Simulation summary

- ZrNbSn2Sb2 (zirconium niobium tin antimonide) in P4mm: r2SCAN+SOC cell volume 137.7 Å³, number of atoms in the cell 6
- Al2B3N3P2 in R3m: vdW-DF2 unit cell volume (hexagonal axes) 342.6 Å³, number of formula units Z 3
- intermetallic Mn4Fe5 in P2_1/m: r²SCAN unit cell volume (18 atoms) 227.7 Å³, volume per atom 12.65 Å³
- ordered Zr0.5Ti0.5O2 in P-3m1: LDA unit cell volume (6 atoms) 75.06 Å³
- wurtzite InN in P63mc: vdW-DF-cx conventional cell volume (Z = 2) 64.28 Å³
- Co3Fe2Cl12 (cobalt iron chloride) in P-31m: r2SCAN+U unit cell volume 399.3 Å³, number of formula units Z 1
- ScBeCH in P-6m2: r2SCAN+rVV10 unit cell volume (Z = 1) 31.68 Å³
- Y2GeI2 in C2/m: PBE+D3(BJ) unit cell volume 316.9 Å³, number of atoms in the cell 10